First-principles data

compound & symmetry & method & result \\
\hline
intermetallic MoRh7 & Fm-3m & r2SCAN & C11 451 GPa; C12 205 GPa; C44 201 GPa \\
Y3Mg3IrCuGa & P-6 & r2SCAN & C11 99.4 GPa; C12 42.5 GPa; C13 61.3 GPa; C33 102 GPa; C44 48.7 GPa \\